First-principles data

formula; symmetry; method; conventional cell volume [Å³]; number of atoms in the cell; volume per atom [Å³]
Y6Sb3Te2Se; #12; LDA+SOC; 642.7; 24; 26.78